Simulation summary

Crystal	Symmetry	Functional	Unit cell volume [Å³]	Number of formula units Z
Cs2AgMnCl6	I4/mmm	hybrid DFT (HSE06)	585.2	2